Computed values

formula	space group	functional	current spin polarisation P [%]
Cs3Pu3SbS8	R-3m	r²SCAN+rVV10	100
Ce3UO8	R-3m	r²SCAN+U	100
AcTcPO	P4/nmm	r2SCAN	-14
RbEu4F10	I4/mmm	r2SCAN	100
Ca3CeV4O12	Pm	r²SCAN+U	-37
Ca3Ni2Zn2P4	P-3m1	r2SCAN	-11
K3CrPu3S8	R-3m	r²SCAN+rVV10	100
Li4Ni3Cr3Te2O16	Cm	r²SCAN+U	-27
Rb3Mn2Br8	R-3m	r²SCAN+U+rVV10	100